First-principles data

* Mn4Sb3As in P63/mmc: r²SCAN density 6.62 g cm⁻³, E_coh 3.18 eV/atom, total DOS at the Fermi energy 0.409 per eV per atom
* Mg₂CdP₂ in P3m1: r2SCAN+rVV10 density 3.74 g cm⁻³, signed distance to the hull of all other phases (positive above) 30 meV per atom, E_coh 2.96 eV/atom